First-principles data

[r²SCAN] SrLa₂Pt₉ (space group R3̄m, no. 166) (remark: metallic, and in good metals electrons carry most of the heat): bulk modulus divided by modulus of rigidity = 3.02, speed of longitudinal sound waves = 3.94 km/s, speed of sound (transverse waves) = 1.89 km/s, mean sound velocity v_m = 2.12 km/s, Debye temp. = 235 K, amorphous limit of the lattice thermal conductivity = 0.60 W/m-K
[r²SCAN] Ca2Ni4Ge3Si (space group P-4m2) (remark: metallic, and in good metals electrons carry most of the heat): bulk modulus divided by modulus of rigidity = 2.35, speed of longitudinal sound waves = 5.39 km/s, speed of sound (transverse waves) = 2.81 km/s, mean sound velocity v_m = 3.14 km/s, Debye temp. = 373 K, amorphous limit of the lattice thermal conductivity = 0.97 W/m-K